Computed values

[PBEsol+DMFT] tetragonal ordered W2.5Mo0.5Si (P-4m2, tetragonal): electronic heat capacity coefficient γ = 4.228 mJ/(mol K²)
[PBEsol+DMFT] tetragonal Fe2CaSi2 (I4/mmm, tetragonal), -2% uniaxial strain along [100]: electronic heat capacity coefficient γ = 44.840 mJ/(mol K²)
[PBEsol+DMFT] trigonal Al3NiCo2(11-20) (P3m1, trigonal), 4.0 Å film: electronic heat capacity coefficient γ = 86.70 mJ/(mol K²)
[PBEsol+DMFT] HfTaNbWSi2 (Cm): electronic heat capacity coefficient γ = 7.104 mJ/(mol K²)
[PBEsol+DMFT] RuRh (P-6m2): electronic heat capacity coefficient γ = 6.440 mJ/(mol K²)
[PBEsol+DMFT] tetragonal AgCo2Sc (P4/mmm, tetragonal): electronic heat capacity coefficient γ = 46.72 mJ/(mol K²)
[PBEsol+DMFT] tetragonal Ni4CoRu3 (P4/mmm, tetragonal): electronic heat capacity coefficient γ = 60.344 mJ/(mol K²)
[PBEsol+DMFT] rhombohedral Pt3Co (R-3m, rhombohedral): electronic heat capacity coefficient γ = 65.64 mJ/(mol K²)
[PBEsol+DMFT] tetragonal CuNi2Co (I4/mmm, tetragonal): electronic heat capacity coefficient γ = 118.64 mJ/(mol K²)
[PBEsol+DMFT] tetragonal Fe2SrP2(101) (I4/mmm, tetragonal), 10.7 Å film: electronic heat capacity coefficient γ = 23.040 mJ/(mol K²)
[PBEsol+DMFT] Ti2VSe6 (C2/m): electronic heat capacity coefficient γ = 21.465 mJ/(mol K²)
[PBEsol+DMFT] β-Cr2N (P-31m), at 12 GPa: electronic heat capacity coefficient γ = 11.592 mJ/(mol K²)
[PBEsol+DMFT] tetragonal FeCuCaGe2 (I-4m2, tetragonal) (remark: not the ground state): electronic heat capacity coefficient γ = 32.635 mJ/(mol K²)
[PBEsol+DMFT] hexagonal TaNb4CN4 (P-6m2, hexagonal): electronic heat capacity coefficient γ = 6.56 mJ/(mol K²)
[PBEsol+DMFT] Fe6SnPb5 (Imm2): electronic heat capacity coefficient γ = 516.6 mJ/(mol K²)
[PBEsol+DMFT] tetragonal Mn5WZr4 (P4/mmm, tetragonal): electronic heat capacity coefficient γ = 31.25 mJ/(mol K²)
[PBEsol+DMFT] tetragonal Co2YSi2 (I4/mmm, tetragonal): electronic heat capacity coefficient γ = 7.785 mJ/(mol K²)
[PBEsol+DMFT] Ti4CrPd3 (P4/mmm), (110) surface, 4.1 Å film: electronic heat capacity coefficient γ = 45.952 mJ/(mol K²)
[PBEsol+DMFT] orthorhombic Ga2VTa (Amm2, orthorhombic), -0.8% biaxial strain in the (001) plane: electronic heat capacity coefficient γ = 3.728 mJ/(mol K²)
[PBEsol+DMFT] tetragonal PtNiSi4 (P4/mmm, tetragonal): electronic heat capacity coefficient γ = 4.110 mJ/(mol K²)
[PBEsol+DMFT] tetragonal Ga2Co3V(110) (P4/mmm, tetragonal), 3.8 Å film: electronic heat capacity coefficient γ = 57.702 mJ/(mol K²)
[PBEsol+DMFT] Ti2HfO, film, in (100) orientation,, about 9 Å thick (on the ordered crystal's own axes): electronic heat capacity coefficient γ = 9.544 mJ/(mol K²)
[PBEsol+DMFT] Sr2CuZnO4 (P4/mmm), +2% biaxial strain in the (001) plane, other dimensions held: electronic heat capacity coefficient γ = 54.656 mJ/(mol K²)
[PBEsol+DMFT] AgRh3NiPt4 (Fmm2): electronic heat capacity coefficient γ = 62.163 mJ/(mol K²)
[PBEsol+DMFT] Ti3Pt4 (I4/mmm): electronic heat capacity coefficient γ = 12.334 mJ/(mol K²)
[PBEsol+DMFT] TiHfS2Se2 (P-3m1), at 6 GPa: electronic heat capacity coefficient γ = 1.950 mJ/(mol K²)
[PBEsol+DMFT] Nb3ZnIn2 (P4/mmm), at 9 GPa: electronic heat capacity coefficient γ = 6.666 mJ/(mol K²)
[PBEsol+DMFT] rhombohedral Co6Ir (R-3m, rhombohedral): electronic heat capacity coefficient γ = 96.32 mJ/(mol K²)
[PBEsol+DMFT] tetragonal AlCuLuBaO5 (P4mm, tetragonal): electronic heat capacity coefficient γ = 6.741 mJ/(mol K²)
[PBEsol+DMFT] hexagonal AlNb2C (P63/mmc, hexagonal), on the lattice of Zr2AlC: electronic heat capacity coefficient γ = 4.880 mJ/(mol K²) [expt.: unstrained AlNb2C (MAX phase, P63/mmc): Sommerfeld coefficient 6 mJ/(mol K²) (low-temperature heat capacity)]
[PBEsol+DMFT] TiBr2Cl (Amm2), -1% biaxial strain in the (100) plane: electronic heat capacity coefficient γ = 16.100 mJ/(mol K²)
[PBEsol+DMFT] MgNbFeCo (P4/nmm), 1 + 1 superlattice: electronic heat capacity coefficient γ = 3.692 mJ/(mol K²)